Calculated properties

[HSE06 + spin-orbit coupling] NiN₂Se₂ (space group C2/m), holes: S at carrier concentration 1e+18 cm⁻³ and T = 300 K = 420 μV/K, S at carrier concentration 1e+19 cm⁻³ and T = 300 K = 265 μV/K, S at carrier concentration 1e+20 cm⁻³ and T = 300 K = 81 μV/K, S at carrier concentration 1e+21 cm⁻³ and T = 300 K = 16 μV/K
[r²SCAN + spin-orbit coupling] Ba₃ZnO₄ (space group R-3c), holes: S at carrier concentration 1e+18 cm⁻³ and T = 300 K = 670 μV/K, S at carrier concentration 1e+19 cm⁻³ and T = 300 K = 472 μV/K, S at carrier concentration 1e+20 cm⁻³ and T = 300 K = 279 μV/K, S at carrier concentration 1e+21 cm⁻³ and T = 300 K = 111 μV/K
[r²SCAN + spin-orbit coupling] KB5O6(OH)4·2H2O (space group Aea2), electrons: S at carrier concentration 1e+18 cm⁻³ and T = 300 K = -427 μV/K, S at carrier concentration 1e+19 cm⁻³ and T = 300 K = -234 μV/K, S at carrier concentration 1e+20 cm⁻³ and T = 300 K = -79 μV/K
[r²SCAN + spin-orbit coupling] BaThBr₆ (space group Pmma), holes: S at carrier concentration 1e+18 cm⁻³ and T = 300 K = 611 μV/K, S at carrier concentration 1e+19 cm⁻³ and T = 300 K = 414 μV/K, S at carrier concentration 1e+20 cm⁻³ and T = 300 K = 227 μV/K, S at carrier concentration 1e+21 cm⁻³ and T = 300 K = 84 μV/K
[r²SCAN + spin-orbit coupling] SnGeO₄ (space group Cmmm), holes: S at carrier concentration 1e+18 cm⁻³ and T = 300 K = 540 μV/K, S at carrier concentration 1e+19 cm⁻³ and T = 300 K = 343 μV/K, S at carrier concentration 1e+20 cm⁻³ and T = 300 K = 161 μV/K, S at carrier concentration 1e+21 cm⁻³ and T = 300 K = 48 μV/K
[HSE06 + spin-orbit coupling] CaTe₂O₅ (space group P2₁/c), electrons: S at carrier concentration 1e+18 cm⁻³ and T = 300 K = -493 μV/K, S at carrier concentration 1e+19 cm⁻³ and T = 300 K = -297 μV/K, S at carrier concentration 1e+20 cm⁻³ and T = 300 K = -124 μV/K, S at carrier concentration 1e+21 cm⁻³ and T = 300 K = -36 μV/K
[r²SCAN + spin-orbit coupling] reidite (ZrSiO₄), holes: S at carrier concentration 1e+18 cm⁻³ and T = 300 K = 708 μV/K, S at carrier concentration 1e+19 cm⁻³ and T = 300 K = 510 μV/K, S at carrier concentration 1e+20 cm⁻³ and T = 300 K = 314 μV/K, S at carrier concentration 1e+21 cm⁻³ and T = 300 K = 137 μV/K
[HSE06 + spin-orbit coupling] 6R-CaGe₂ (space group R-3m), electrons: S at carrier concentration 1e+18 cm⁻³ and T = 300 K = -41 μV/K, S at carrier concentration 1e+19 cm⁻³ and T = 300 K = -41 μV/K, S at carrier concentration 1e+20 cm⁻³ and T = 300 K = -42 μV/K, S at carrier concentration 1e+21 cm⁻³ and T = 300 K = -37 μV/K
[HSE06 + spin-orbit coupling] La2O2(CN2) (space group P-3m1), holes: S at carrier concentration 1e+18 cm⁻³ and T = 300 K = 812 μV/K, S at carrier concentration 1e+19 cm⁻³ and T = 300 K = 613 μV/K, S at carrier concentration 1e+20 cm⁻³ and T = 300 K = 415 μV/K, S at carrier concentration 1e+21 cm⁻³ and T = 300 K = 218 μV/K
[r²SCAN + spin-orbit coupling] SrSnO3 (space group R-3c), holes: S at carrier concentration 1e+18 cm⁻³ and T = 300 K = 683 μV/K, S at carrier concentration 1e+19 cm⁻³ and T = 300 K = 485 μV/K, S at carrier concentration 1e+20 cm⁻³ and T = 300 K = 291 μV/K, S at carrier concentration 1e+21 cm⁻³ and T = 300 K = 125 μV/K
[r²SCAN + spin-orbit coupling] NaSmS2 (space group R-3m), holes: S at carrier concentration 1e+18 cm⁻³ and T = 300 K = 615 μV/K, S at carrier concentration 1e+19 cm⁻³ and T = 300 K = 420 μV/K, S at carrier concentration 1e+20 cm⁻³ and T = 300 K = 240 μV/K, S at carrier concentration 1e+21 cm⁻³ and T = 300 K = 90 μV/K
[r²SCAN + spin-orbit coupling] LaP₇ (space group P2₁/c), holes (remark: The undoped crystal's own electrons and holes change the coefficient by 10 μV/K or more up to 10¹⁹ per cm³ at 900 K, and the second set's often at heavier doping and lower temperature too. Those values hang on the gap, and on giving electrons and holes the same relaxation time. r2SCAN usually makes a gap too narrow. HSE06 gives these bands a gap of 1.43 eV): S at carrier concentration 1e+18 cm⁻³ and T = 300 K = 652 μV/K, S at carrier concentration 1e+19 cm⁻³ and T = 300 K = 454 μV/K, S at carrier concentration 1e+20 cm⁻³ and T = 300 K = 261 μV/K, S at carrier concentration 1e+21 cm⁻³ and T = 300 K = 87 μV/K
[r²SCAN + spin-orbit coupling] matlockite-type SrBrF (space group P4/nmm), holes: S at carrier concentration 1e+18 cm⁻³ and T = 300 K = 654 μV/K, S at carrier concentration 1e+19 cm⁻³ and T = 300 K = 457 μV/K, S at carrier concentration 1e+20 cm⁻³ and T = 300 K = 268 μV/K, S at carrier concentration 1e+21 cm⁻³ and T = 300 K = 120 μV/K
[r²SCAN + spin-orbit coupling] HfZrS₆ (space group Pm), electrons: S at carrier concentration 1e+18 cm⁻³ and T = 300 K = -534 μV/K, S at carrier concentration 1e+19 cm⁻³ and T = 300 K = -336 μV/K, S at carrier concentration 1e+20 cm⁻³ and T = 300 K = -147 μV/K, S at carrier concentration 1e+21 cm⁻³ and T = 300 K = -40 μV/K
[HSE06 + spin-orbit coupling] Ca₆PtO₈ (space group Fm-3m), holes: S at carrier concentration 1e+18 cm⁻³ and T = 300 K = 727 μV/K, S at carrier concentration 1e+19 cm⁻³ and T = 300 K = 528 μV/K, S at carrier concentration 1e+20 cm⁻³ and T = 300 K = 331 μV/K, S at carrier concentration 1e+21 cm⁻³ and T = 300 K = 140 μV/K
[HSE06 + spin-orbit coupling] LiClO₄ (space group Pnma), electrons: S at carrier concentration 1e+18 cm⁻³ and T = 300 K = -460 μV/K, S at carrier concentration 1e+19 cm⁻³ and T = 300 K = -266 μV/K, S at carrier concentration 1e+20 cm⁻³ and T = 300 K = -101 μV/K, S at carrier concentration 1e+21 cm⁻³ and T = 300 K = -28 μV/K
[r²SCAN + spin-orbit coupling] LaTaO4 (space group Cmc21), electrons: S at carrier concentration 1e+18 cm⁻³ and T = 300 K = -570 μV/K, S at carrier concentration 1e+19 cm⁻³ and T = 300 K = -374 μV/K, S at carrier concentration 1e+20 cm⁻³ and T = 300 K = -196 μV/K, S at carrier concentration 1e+21 cm⁻³ and T = 300 K = -89 μV/K
[r²SCAN + spin-orbit coupling] RhAsP (space group P21/c), electrons (remark: The undoped crystal's own electrons and holes change the coefficient by 10 μV/K or more up to 10¹⁹ per cm³ at 600 K and up to 10²⁰ at 900 K, and the second set's often at heavier doping and lower temperature too. Those values, of which some even have their sign reversed, hang on the gap, and on giving electrons and holes the same relaxation time. r2SCAN usually makes a gap too narrow. HSE06 gives these bands a gap of 0.87 eV): S at carrier concentration 1e+18 cm⁻³ and T = 300 K = -716 μV/K, S at carrier concentration 1e+19 cm⁻³ and T = 300 K = -518 μV/K, S at carrier concentration 1e+20 cm⁻³ and T = 300 K = -323 μV/K, S at carrier concentration 1e+21 cm⁻³ and T = 300 K = -144 μV/K
[HSE06 + spin-orbit coupling] Ca₃ZnO₄ (space group P4/mmm), holes: S at carrier concentration 1e+18 cm⁻³ and T = 300 K = 726 μV/K, S at carrier concentration 1e+19 cm⁻³ and T = 300 K = 527 μV/K, S at carrier concentration 1e+20 cm⁻³ and T = 300 K = 330 μV/K, S at carrier concentration 1e+21 cm⁻³ and T = 300 K = 141 μV/K
[HSE] orthorhombic Y₂W₃O₁₂ (space group Pbcn), holes (remark: The holes are so heavy that they may hop rather than move in bands, which the calculation assumes): S at carrier concentration 1e+18 cm⁻³ and T = 300 K = 735 μV/K, S at carrier concentration 1e+19 cm⁻³ and T = 300 K = 537 μV/K, S at carrier concentration 1e+20 cm⁻³ and T = 300 K = 340 μV/K, S at carrier concentration 1e+21 cm⁻³ and T = 300 K = 149 μV/K
[HSE06 + spin-orbit coupling] aluminate sodalite Sr₄Al₆O₁₂S, holes (remark: The holes are so heavy that they may hop rather than move in bands, which the calculation assumes): S at carrier concentration 1e+18 cm⁻³ and T = 300 K = 802 μV/K, S at carrier concentration 1e+19 cm⁻³ and T = 300 K = 603 μV/K, S at carrier concentration 1e+20 cm⁻³ and T = 300 K = 404 μV/K, S at carrier concentration 1e+21 cm⁻³ and T = 300 K = 200 μV/K
[HSE06 + spin-orbit coupling] Na₂GeTeO₆ (space group P-31c), holes (remark: The holes are so heavy that they may hop rather than move in bands, which the calculation assumes): S at carrier concentration 1e+18 cm⁻³ and T = 300 K = 897 μV/K, S at carrier concentration 1e+19 cm⁻³ and T = 300 K = 699 μV/K, S at carrier concentration 1e+20 cm⁻³ and T = 300 K = 501 μV/K, S at carrier concentration 1e+21 cm⁻³ and T = 300 K = 302 μV/K
[HSE] RbTbS₂ (space group R-3m), holes: S at carrier concentration 1e+18 cm⁻³ and T = 300 K = 564 μV/K, S at carrier concentration 1e+19 cm⁻³ and T = 300 K = 367 μV/K, S at carrier concentration 1e+20 cm⁻³ and T = 300 K = 181 μV/K, S at carrier concentration 1e+21 cm⁻³ and T = 300 K = 41 μV/K
[HSE06 + spin-orbit coupling] Y₂Hf₂O₅Se₂ (space group I4/mmm), electrons: S at carrier concentration 1e+18 cm⁻³ and T = 300 K = -458 μV/K, S at carrier concentration 1e+19 cm⁻³ and T = 300 K = -262 μV/K, S at carrier concentration 1e+20 cm⁻³ and T = 300 K = -103 μV/K, S at carrier concentration 1e+21 cm⁻³ and T = 300 K = -32 μV/K
[r²SCAN + spin-orbit coupling] Li5TaO5 (space group C2/c), holes: S at carrier concentration 1e+18 cm⁻³ and T = 300 K = 772 μV/K, S at carrier concentration 1e+19 cm⁻³ and T = 300 K = 574 μV/K, S at carrier concentration 1e+20 cm⁻³ and T = 300 K = 376 μV/K, S at carrier concentration 1e+21 cm⁻³ and T = 300 K = 178 μV/K
[r²SCAN + spin-orbit coupling] NASICON-type CaZr₄(PO₄)₆, holes (remark: The holes are so heavy that they may hop rather than move in bands, which the calculation assumes): S at carrier concentration 1e+18 cm⁻³ and T = 300 K = 660 μV/K, S at carrier concentration 1e+19 cm⁻³ and T = 300 K = 462 μV/K, S at carrier concentration 1e+20 cm⁻³ and T = 300 K = 265 μV/K, S at carrier concentration 1e+21 cm⁻³ and T = 300 K = 87 μV/K
[HSE] Li3DySb2 (space group P-3m1), holes: S at carrier concentration 1e+18 cm⁻³ and T = 300 K = 143 μV/K, S at carrier concentration 1e+19 cm⁻³ and T = 300 K = 169 μV/K, S at carrier concentration 1e+20 cm⁻³ and T = 300 K = 48 μV/K
[HSE06 + spin-orbit coupling] Mg₂AsPO₇ (space group Cm), holes: S at carrier concentration 1e+18 cm⁻³ and T = 300 K = 672 μV/K, S at carrier concentration 1e+19 cm⁻³ and T = 300 K = 474 μV/K, S at carrier concentration 1e+20 cm⁻³ and T = 300 K = 280 μV/K, S at carrier concentration 1e+21 cm⁻³ and T = 300 K = 109 μV/K
[r²SCAN + spin-orbit coupling] Zn₂SiS₄ (space group I-42m), electrons: S at carrier concentration 1e+18 cm⁻³ and T = 300 K = -370 μV/K, S at carrier concentration 1e+19 cm⁻³ and T = 300 K = -182 μV/K, S at carrier concentration 1e+20 cm⁻³ and T = 300 K = -53 μV/K, S at carrier concentration 1e+21 cm⁻³ and T = 300 K = -49 μV/K
[r²SCAN + spin-orbit coupling] ZnIn₂SeS₃ (space group P1), electrons: S at carrier concentration 1e+18 cm⁻³ and T = 300 K = -290 μV/K, S at carrier concentration 1e+19 cm⁻³ and T = 300 K = -119 μV/K, S at carrier concentration 1e+20 cm⁻³ and T = 300 K = -32 μV/K
[HSE] NaNdS2 (space group R-3m), electrons: S at carrier concentration 1e+18 cm⁻³ and T = 300 K = -525 μV/K, S at carrier concentration 1e+19 cm⁻³ and T = 300 K = -329 μV/K, S at carrier concentration 1e+20 cm⁻³ and T = 300 K = -148 μV/K, S at carrier concentration 1e+21 cm⁻³ and T = 300 K = -40 μV/K
[HSE06 + spin-orbit coupling] LiLa₂TaO₆ (space group P2₁/c), holes: S at carrier concentration 1e+18 cm⁻³ and T = 300 K = 778 μV/K, S at carrier concentration 1e+19 cm⁻³ and T = 300 K = 579 μV/K, S at carrier concentration 1e+20 cm⁻³ and T = 300 K = 381 μV/K, S at carrier concentration 1e+21 cm⁻³ and T = 300 K = 185 μV/K